Computed values

| compound | space group | method | remark | result |
|---|---|---|---|---|
| SrPtZnAl2 intermetallic | I4mm, no. 107 | r²SCAN-L | - | cell volume V 202.8 Å³; number of atoms in the cell 10 |
| Fe2CoNi5 | P4/mmm | PBEsol | - | cell volume V (8 atoms) 84.79 Å³ |
| hafnium tungsten sulfide (HfWS4) | P21, no. 4 | PBEsol | - | cell volume V 207.9 Å³; number of atoms in the cell 12; volume per atom 17.33 Å³ |
| gadolinium rubidium sodium sulfide (Gd3RbNa2S6) | C2/m, no. 12 | r2SCAN | - | cell volume V (Z = 2) 606.8 Å³ |
| zinc-blende GaSb | F-43m | r2SCAN | - | cell volume V (8 atoms) 230.5 Å³ |
| CO2 | R-3m, no. 166 | r²SCAN+D3(BJ) | doubtful: two programs disagree under rVV10 | cell volume V (hexagonal axes) 126.5 Å³; number of atoms in the cell 9 |
| Sr2PtH4 | I4/mmm | r²SCAN+D3(BJ) | - | cell volume V 200.6 Å³; number of atoms in the cell 14 |
| KLiZnS2 | I-4m2 | PET-OMat-S (machine-learned potential) | - | cell volume V (10 atoms) 211.2 Å³ |
| lithium silver fluoride (LiAgF4) | Ibam, no. 72 | r2SCAN | - | cell volume V 287.3 Å³; number of formula units Z 4 |
| NiMnTe2 | P21/c | r²SCAN+rVV10 | - | cell volume V 360.8 Å³; number of atoms in the cell 16 |
| Na2ZnGeO4 | C2/m | PBE | - | cell volume V 172.9 Å³; number of atoms in the cell 16; volume per atom 10.81 Å³ |
| Na2B8O13 | P21/c, no. 14 | rVV10 | - | cell volume V (Z = 4) 963.2 Å³ |